At the r2SCAN meta-GGA level, the lanthanum rhodium gallium silicide La₃RhGa₃Si₂ in P6̄2m shows an average QTAIM charge of La of 1.38 e, an average QTAIM charge of Rh of -1.11 e, an average QTAIM charge of Ga of -0.12 e and an average QTAIM charge of Si of -1.32 e.
According to r2SCAN meta-GGA, Cu₂HgSiSeS₃ in Cm has an average QTAIM charge of Cu of 0.52 e, an average QTAIM charge of Hg of 0.56 e, an average QTAIM charge of Si of 2.50 e, an average QTAIM charge of Se of -0.85 e and an average QTAIM charge of S of -1.08 e.
According to r2SCAN meta-GGA, CeAgAsO in P4/nmm has an average QTAIM charge of Ce of 2.05 e, an average QTAIM charge of Ag of 0.07 e, an average QTAIM charge of As of -0.86 e and an average QTAIM charge of O of -1.26 e.
According to r2SCAN meta-GGA, CdZnO2 in I-42d has an average QTAIM charge of Cd of 1.20 e, an average QTAIM charge of Zn of 1.27 e and an average QTAIM charge of O of -1.24 e.
According to r2SCAN meta-GGA, yttrium fluorosulfide in R3̄m has an average QTAIM charge of Y of 2.19 e, an average QTAIM charge of S of -1.37 e and an average QTAIM charge of F of -0.82 e.
At the r2SCAN meta-GGA level, the niobium zinc tin carbide Nb₄ZnSnC₂ in P6̄m2 shows an average QTAIM charge of Nb of 1.27 e, an average QTAIM charge of Zn of -0.65 e, an average QTAIM charge of Sn of -0.66 e and an average QTAIM charge of C of -1.89 e.
According to r2SCAN meta-GGA, the strontium indium ruthenium oxide Sr₂InRuO₆ in P2₁/c has an average QTAIM charge of Sr of 1.63 e, an average QTAIM charge of In of 1.99 e, an average QTAIM charge of Ru of 2.14 e and an average QTAIM charge of O of -1.23 e.
According to r2SCAN meta-GGA, LaPd5Ga7 in Imm2 has an average QTAIM charge of La of 1.54 e, an average QTAIM charge of Pd of -0.64 e and an average QTAIM charge of Ga of 0.23 e.
At the r2SCAN meta-GGA level, intermetallic BaSr₃Ag₂ in C2/m shows an average QTAIM charge of Ba of 0.89 e, an average QTAIM charge of Sr of 0.68 e and an average QTAIM charge of Ag of -1.46 e.
At the r2SCAN meta-GGA level, Al₅C₃N in P6₃mc shows an average QTAIM charge of Al of 2.40 e, an average QTAIM charge of C of -3.17 e and an average QTAIM charge of N of -2.48 e.
At the r2SCAN meta-GGA level, the titanium palladium antimonide TiPd₆Sb in P4/mmm shows an average QTAIM charge of Ti of 1.59 e, an average QTAIM charge of Pd of -0.36 e and an average QTAIM charge of Sb of 0.58 e.
According to r2SCAN meta-GGA, barium rhodate in P6₃/mmc has an average QTAIM charge of Ba of 1.65 e, an average QTAIM charge of Rh of 1.47 e and an average QTAIM charge of O of -1.04 e.
According to r2SCAN meta-GGA, quadruple perovskite NaCu₃V₄O₁₂ has an average QTAIM charge of Na of 0.89 e, an average QTAIM charge of Cu of 1.16 e, an average QTAIM charge of V of 2.26 e and an average QTAIM charge of O of -1.12 e.
At the r2SCAN meta-GGA level, intermetallic Y₂Pd₃PtIn₂ in P3m1 shows an average QTAIM charge of Y of 1.78 e, an average QTAIM charge of Pd of -0.96 e, an average QTAIM charge of Pt of -1.44 e and an average QTAIM charge of In of 0.37 e.
At the r2SCAN meta-GGA level, the potassium sodium magnesium fluoride K₃NaMg₂F₉ in P3̄m1 shows an average QTAIM charge of K of 0.90 e, an average QTAIM charge of Na of 0.89 e, an average QTAIM charge of Mg of 1.79 e and an average QTAIM charge of F of -0.80 e.
At the r2SCAN meta-GGA level, the strontium gallium germanide Sr₂Ga₂Ge₃ in Cmcm shows an average QTAIM charge of Sr of 1.35 e, an average QTAIM charge of Ga of -0.10 e and an average QTAIM charge of Ge of -0.84 e.
At the r2SCAN meta-GGA level, intermetallic SrNi₃Zn₉ in C2/m shows an average QTAIM charge of Sr of 1.32 e, an average QTAIM charge of Ni of -0.40 e and an average QTAIM charge of Zn of -0.01 e.
At the r2SCAN+rVV10 level, the rubidium palladium telluride RbPd₂Te₃ in R3̄m shows an average QTAIM charge of Rb of 0.79 e, an average QTAIM charge of Pd of -0.19 e and an average QTAIM charge of Te of -0.14 e.
At the r2SCAN+rVV10 level, CH₈N₄O₄S in P1̄ shows an average QTAIM charge of C of 1.82 e, an average QTAIM charge of H of 0.52 e, an average QTAIM charge of O of -1.42 e, an average QTAIM charge of N of -1.10 e and an average QTAIM charge of S of 4.05 e.
According to r2SCAN meta-GGA, intermetallic CaLaPt₁₀ in Pmmm has an average QTAIM charge of Ca of 1.51 e, an average QTAIM charge of La of 1.81 e and an average QTAIM charge of Pt of -0.33 e.
According to r2SCAN+rVV10, K3AgSe2 in R-3c has an average QTAIM charge of K of 0.79 e, an average QTAIM charge of Ag of -0.01 e and an average QTAIM charge of Se of -1.18 e.
At the r2SCAN+rVV10 level, AgHgBr3 in Cmc21 shows an average QTAIM charge of Ag of 0.52 e, an average QTAIM charge of Hg of 0.70 e and an average QTAIM charge of Br of -0.41 e.
According to r2SCAN meta-GGA, Ir2Ge5 in C2/c has an average QTAIM charge of Ir of -0.96 e and an average QTAIM charge of Ge of 0.38 e.
At the r2SCAN meta-GGA level, the calcium gold silicide CaAu₆Si₂ in P4/mmm shows an average QTAIM charge of Ca of 1.47 e, an average QTAIM charge of Au of -0.43 e and an average QTAIM charge of Si of 0.56 e.
According to r2SCAN+rVV10, the calcium indium aluminum selenide Ca₂InAlSe₅ in Cmc2₁ has an average QTAIM charge of Ca of 1.53 e, an average QTAIM charge of In of 1.24 e, an average QTAIM charge of Al of 2.23 e and an average QTAIM charge of Se of -1.31 e.
According to r2SCAN meta-GGA, intermetallic Ru₂HfIn in Fm3̄m has an average QTAIM charge of Ru of -1.01 e, an average QTAIM charge of Hf of 1.62 e and an average QTAIM charge of In of 0.40 e.
At the r2SCAN meta-GGA level, RaSr₂(PO₄)₂ in R3̄m shows an average QTAIM charge of Ra of 1.68 e, an average QTAIM charge of Sr of 1.69 e, an average QTAIM charge of P of 3.85 e and an average QTAIM charge of O of -1.59 e.
According to r2SCAN meta-GGA, Mg6IrIn2 in P-62m has an average QTAIM charge of Mg of 1.46 e, an average QTAIM charge of Ir of -4.24 e and an average QTAIM charge of In of -2.25 e.
At the r2SCAN meta-GGA level, the rubidium zinc platinum oxide Rb₂ZnPt₂O₆ in C2/m shows an average QTAIM charge of Rb of 0.86 e, an average QTAIM charge of Zn of 1.32 e, an average QTAIM charge of Pt of 1.53 e and an average QTAIM charge of O of -1.02 e.
According to r2SCAN meta-GGA, intermetallic PaPt₂Al in P6₃/mmc has an average QTAIM charge of Pa of 1.92 e, an average QTAIM charge of Pt of -1.88 e and an average QTAIM charge of Al of 1.83 e.
According to r2SCAN meta-GGA, Mo2CuAl5 in P4/mmm has an average QTAIM charge of Mo of -2.15 e, an average QTAIM charge of Cu of -0.68 e and an average QTAIM charge of Al of 1.00 e.
According to r2SCAN+U, the scandium chromium fluoride ScCrF₆ in Fm3̄m has an average QTAIM charge of Sc of 2.29 e, an average QTAIM charge of Cr of 2.12 e and an average QTAIM charge of F of -0.74 e.